Computed values

YLaSbAs (space group R3m) / MS0 / cell volume V (hexagonal axes, Z = 3): 353.6 Å³
ordered V3As0.75P0.25 (space group Fm-3) / SevenNet-0 (machine-learned potential) / cell volume V (64 atoms): 851.3 Å³
SnCo2NiO6 (space group P-1) / r²SCAN+U+rVV10 / cell volume V: 420.4 Å³ / number of formula units Z: 4 / volume per atom: 10.51 Å³
ordered In0.8Ga0.2P (space group Cmc21) / HSE06 / cell volume V (40 atoms): 981.6 Å³
GaSc5Y2N8 (space group P4/mmm) / SevenNet-l3i5 (machine-learned potential) / cell volume V: 195.9 Å³ / number of atoms in the cell: 16 / volume per atom: 12.24 Å³
AlIn5As6 (space group P3m1) / N12 / cell volume V: 325.1 Å³ / number of atoms in the cell: 12 / volume per atom: 27.09 Å³
ordered Ga0.5In0.5N (space group R-3m) / SevenNet-l3i5 (machine-learned potential) / cell volume V (hexagonal axes, 12 atoms): 137.1 Å³ / volume per atom: 11.43 Å³
Ba2InN (space group P21/m) / r²SCAN+rVV10 / cell volume V (16 atoms): 461.6 Å³